First-principles data

Calculations on cubic CoFeWSi in F-43m, cubic (keeping the NbFeCoSi lattice) with LDA yield an average DOS within approximately ±0.2 eV of the Fermi level of 1.117 states/eV per atom, a mean Fermi velocity ⟨vF⟩ of 2.146 10⁵ m/s, a DOS spin polarization near EF of -34.45 % and a maximum atom-resolved spin moment of 1.206 μ_B.

Calculations on p-type conduction in rhombohedral PbCs4Cl6 in R-3c, rhombohedral with r2SCAN + SOC (remark: The holes are so heavy that they may hop rather than move in bands, which the calculation assumes) yield a peak relaxation-time-normalized power factor at 300 K of 5.6 ×10¹⁰ W/(m K² s), a peak relaxation-time-normalized power factor at 600 K of 4.8 ×10¹⁰ W/(m K² s) and a peak relaxation-time-normalized power factor at 900 K of 3.8 ×10¹⁰ W/(m K² s).

With r²SCAN, we obtain for trigonal Be2MgP2 in P-3m1, trigonal (keeping the MgBe2As2 lattice) a lowest zone-center optical phonon frequency (negative if imaginary) of 139.5 cm-1.

With r2SCAN+rVV10, we obtain for monoclinic ThCeLi2Te4 in P2/m, monoclinic a magnetic moment per atom of 0.00 μB/atom.

Calculations on trigonal MnCsSbCl6 in P312, trigonal with r2SCAN+U+rVV10 yield a magnetic moment per atom of 0.56 μB/atom.

With r²SCAN, we obtain for monoclinic Zn2Au2Cu3 in C2/m, monoclinic a single-crystal elastic constant C46 of -0.1 GPa.

With r²SCAN, we obtain for cubic BiKRb2F6 in Fm-3m, cubic an EFG Vzz (Rb) of 0.00 ×10²¹ V/m², an EFG Vzz (K) of 0.00 ×10²¹ V/m², an EFG Vzz (Bi) of 0.00 ×10²¹ V/m², an EFG Vzz (F) of 2.76 ×10²¹ V/m² and an asymmetry parameter of the electric field gradient at F of 0.00.

Calculations on tetragonal Cu2NiCoLa2Si4 in P4mm, tetragonal (+3% (110) biaxial strain) with GGA-PBEsol yield a reflectance at 589 nm of 47.15 %, a refractive index at 589 nm of 2.575, an imaginary refractive index (589 nm) of 2.590, a refractive index at 193 nm of 1.616 and an imaginary refractive index (193 nm) of 2.272.

Calculations on the (H_i + V_O) complex in m-zirconium(IV) oxide with r²SCAN yield a pair binding energy (isolated defects minus complex) for V_O⁺² + H_i⁺¹ -> (V_O-H_i)⁺³ of -0.19 eV, a pair binding energy (isolated defects minus complex) for V_O⁰ + H_i⁻¹ -> (V_O-H_i)⁻¹ of 0.88 eV and a pair binding energy (isolated defects minus complex) for V_O⁻¹ + H_i⁻¹ -> (V_O-H_i)⁻² of 0.72 eV.

Calculations on Nd3Sb5O12 in I-43m with r²SCAN yield an rms atomic displacement of neodymium per Cartesian direction at 0 K of 0.034 Å, an rms atomic displacement of antimony per Cartesian direction at 0 K of 0.035 Å and an rms atomic displacement of oxygen per Cartesian direction at 0 K of 0.060 Å.

Calculations on the (1 0 -1) surface plane of monoclinic CsNdP4O12 (cesium neodymium tetraphosphate) in P21, monoclinic (outermost layer a half layer of O, subsurface 2 O, a half layer of O and NdP) with r²SCAN yield an out-of-plane displacement of outer oxygen atoms (positive away from the slab centre) of 0.31 Å.

Calculations on B19 AuCd in Pmma with r²SCAN yield an incompressibility of 104 GPa.

With r²SCAN, we obtain for cubic Mg7Y in Fm-3m, cubic an Im ε_inter at ħω = 3 eV of 8.5 and an Im ε_inter at ħω = 5 eV of 1.9.

Calculations on p-type conduction in monoclinic Sr3Si2As4 in C2/c, monoclinic with HSE06 + SOC yield a Seebeck coefficient at 300 K and a carrier concentration of 1e+18 cm⁻³ of 473 uV/K, a Seebeck coefficient at 300 K and a carrier concentration of 1e+19 cm⁻³ of 286 uV/K, a Seebeck coefficient at 300 K and a carrier concentration of 1e+20 cm⁻³ of 160 uV/K and a Seebeck coefficient at 300 K and a carrier concentration of 1e+21 cm⁻³ of 58 uV/K.

Calculations on Ge_P in marcasite-type ruthenium diphosphide in Pnnm, orthorhombic (growth conditions giving the lowest defect formation energy) with r2SCAN with HSE06 band edges yield a ΔHf (EF = E_VBM + Eg/2) of 0.85 eV.

With r²SCAN, we obtain for monoclinic Co3YP2 in C2/m, monoclinic an orbital-resolved DOS at EF for Y 4d (eV⁻¹ per Y atom) of 0.22, an orbital-resolved DOS at EF for Co 3d (eV⁻¹ per Co atom) of 0.54 and an orbital-resolved DOS at EF for P 3p (eV⁻¹ per P atom) of 0.12.